Calculated properties

Task: estimate the r2SCAN+D4 result for Ca4O4Br3Cl in Cm.
Answer: computed E_g 3.40 eV